Calculations on orthorhombic Hg₂Cd₅S₆Se (space group Imm2, orthorhombic) with vdW-DF-C09 yield a CBM effective mass of 0.06 m_0.